First-principles data

CdAg4Si2S7 in Cc | DFT (r2SCAN) | powder d 10.4 pm/V | largest d with pump and harmonic polarised alike 19.3 pm/V | Miller ratio 0.085 pm/V
InTbO3 in P6_3cm | DFT (r2SCAN) | powder d 0.75 pm/V | largest d with pump and harmonic polarised alike 0.83 pm/V | Miller ratio 0.025 pm/V
ZrAg3F7 in Cm | DFT (r2SCAN) | powder d 1.41 pm/V | largest d with pump and harmonic polarised alike 3.02 pm/V | Miller ratio 0.190 pm/V
InYSr2S5 in Cmc2_1 | DFT (r2SCAN) | powder d 5.24 pm/V | largest d with pump and harmonic polarised alike 8.97 pm/V | Miller ratio 0.058 pm/V